First-principles data

According to r2SCAN, CoPdP (P4/nmm, no. 129) has a real dielectric function ε_1(633 nm) of 4.3 and an imaginary relative permittivity (2nk) at 633 nm of 14.